compound & space group & functional & volume [Å³/atom] \\
\hline
Fe2Co & C2/m & HSE12s & 12 \\